* YBr<sub>2</sub> (yttrium dibromide) [I4/mmm, #139]: r2SCAN+rVV10 magnetic moment 0.00 μB per formula unit
* intermetallic Fe<sub>2</sub>CoPdNi<sub>4</sub> [Pmmm, #47]: PBEsol (remark: another spin order may be lower) magnetic moment 10.31 μB per formula unit
* RuLaCa2O6 [Pc, monoclinic]: r²SCAN magnetic moment 0.00 μB per formula unit
* vanadium osmium silicide (V<sub>4</sub>Os<sub>3</sub>Si) [Im-3m, #229]: r²SCAN magnetic moment 4.91 μB per formula unit